Calculated properties

tetragonal MgAl2GeN4 (space group I-42m) by DFT-r2SCAN -> band edge's slope at 300 K (conduction edge at a fixed lattice) -0.21 meV/K, band edge's zero point shift (conduction edge at a fixed lattice) -145 meV, band edge's shift at 300 K (conduction edge at a fixed lattice) -176 meV
Cd4SeS3 (space group Pmn21) by DFT-r2SCAN -> band edge's slope at 300 K (valence edge at a fixed lattice) 0.18 meV/K, band edge's zero point shift (valence edge at a fixed lattice) 47 meV, band edge's shift at 300 K (valence edge at a fixed lattice) 84 meV
MgCdTeSe (space group R3m) by DFT-r2SCAN -> band edge's slope at 300 K (conduction edge at a fixed lattice) -0.26 meV/K, band edge's zero point shift (conduction edge at a fixed lattice) -30 meV, band edge's shift at 300 K (conduction edge at a fixed lattice) -92 meV